Simulation summary

r²SCAN run on hexagonal Al2FeZr6H10 (space group P-62c) finished: electric field gradient Vzz at Fe = -1.66 ×10²¹ V/m², EFG asymmetry parameter η at the Fe site = 0.00, electric field gradient Vzz at Al = 1.05 ×10²¹ V/m², EFG asymmetry parameter η at the Al site = 0.00, size of the Al NMR quadrupolar coupling CQ = 3.73 MHz, highest NQR transition frequency for Al = 1.12 MHz
r²SCAN run on rhombohedral K2ThB2O6 (space group R-3m) finished: electric field gradient Vzz at K = 1.76 ×10²¹ V/m², EFG asymmetry parameter η at the K site = 0.00, size of the K NMR quadrupolar coupling CQ = 2.57 MHz, highest NQR transition frequency for K = 1.29 MHz, electric field gradient Vzz at Th = -18.3 ×10²¹ V/m², EFG asymmetry parameter η at the Th site = 0.00
r²SCAN run on orthorhombic Ni2Ti4Zr (space group Cmmm) finished: electric field gradient Vzz at Zr = 1.25 ×10²¹ V/m², EFG asymmetry parameter η at the Zr site = 0.90, size of the Zr NMR quadrupolar coupling CQ = 5.30 MHz, highest NQR transition frequency for Zr = 1.43 MHz, electric field gradient Vzz at Ni = -0.39 ×10²¹ V/m², EFG asymmetry parameter η at the Ni site = 0.61
r2SCAN+rVV10 run on monoclinic HfTl2Sb2O6 (space group C2/m) finished: electric field gradient Vzz at Tl = -10.9 ×10²¹ V/m², EFG asymmetry parameter η at the Tl site = 0.31, electric field gradient Vzz at Hf = 14.1 ×10²¹ V/m², EFG asymmetry parameter η at the Hf site = 0.03, size of the Hf NMR quadrupolar coupling CQ = 1146 MHz, highest NQR transition frequency for Hf = 246 MHz
r²SCAN run on orthorhombic Ag2Mg3Sc3 (space group Pmmm) finished: electric field gradient Vzz at Ag = 4.59 ×10²¹ V/m², EFG asymmetry parameter η at the Ag site = 0.74
r2SCAN+rVV10 run on monoclinic C6H10CdCl4N2 (space group P2_1/c) finished: electric field gradient Vzz at N = 2.45 ×10²¹ V/m², EFG asymmetry parameter η at the N site = 0.05, size of the N NMR quadrupolar coupling CQ = 1.21 MHz, highest NQR transition frequency for N = 0.924 MHz, electric field gradient Vzz at Cd = -6.78 ×10²¹ V/m², EFG asymmetry parameter η at the Cd site = 0.17
r2SCAN+rVV10 run on tetragonal YLa4As5 (space group I4/m) finished: electric field gradient Vzz at La = 1.79 ×10²¹ V/m², EFG asymmetry parameter η at the La site = 0.12, size of the La NMR quadrupolar coupling CQ = 8.92 MHz, highest NQR transition frequency for La = 1.91 MHz, electric field gradient Vzz at Y = 2.59 ×10²¹ V/m², EFG asymmetry parameter η at the Y site = 0.00
r²SCAN run on orthorhombic CrTiB4 (space group Immm) finished: electric field gradient Vzz at Ti = 0.96 ×10²¹ V/m², EFG asymmetry parameter η at the Ti site = 0.29, size of the Ti NMR quadrupolar coupling CQ = 5.74 MHz, highest NQR transition frequency for Ti = 1.22 MHz, electric field gradient Vzz at Cr = -2.28 ×10²¹ V/m², EFG asymmetry parameter η at the Cr site = 0.08